When Ga4PAs2Sb [R3m, No. 160] is calculated with MACE-MPA-0 (machine-learned potential), the lowest optical phonon at the zone centre (negative if imaginary) is 41.91 cm⁻¹.

When HgBe2Te3 [Fdd2, No. 43] (temperature: 300) is calculated with derived from AMSET without the carriers' screening of phonons (r2SCAN's bands fitted to HSE06's, with spin-orbit coupling), and from the phonons' Boltzmann equation (r2SCAN), the peak figure of merit with holes at 900 K for the lattice scaled from 300 K is 0.88.

When SnTeSe [C2/m, No. 12] (calculated at 600 K) is calculated with r2SCAN+rVV10, the frequency below which heat is carried (50%) is 40 cm-1 and the frequency below which heat is carried (90%) is 87 cm-1.

We ran r2SCAN+U on TbBiNi2O6 [R3, No. 146] (remark: 4f levels left out) and found that its energy above hull is 34 meV/atom, its density is 8.05 g/cm³, its net moment without 4f moments is 0.00 μB per formula unit and its formation energy with spin-orbit coupling is -1.810 eV/atom.

We ran r2SCAN+rVV10 on P63/mmc Ru(10-10) on F-43m ErNiSb(110) and found that its shortest distance across is 2.27 Å and its interface dipole is 1.13 eV.

When Cs6MgCl8 [Fm-3m] is calculated with r2SCAN+rVV10, the mean electron effective mass is 0.58 electron masses.

We ran r2SCAN+U on sodium nickel carbonophosphate (Na3Ni(CO3)(PO4)) [P21/m, No. 11] and found that its hole mass (normal to the bc plane) is 12 m_e and its hole mass (along b) is 30 m_e.

When GaAl3Te6 [C2/m] (no spin) is calculated with r2SCAN+rVV10, the formation energy is -0.45 eV per atom.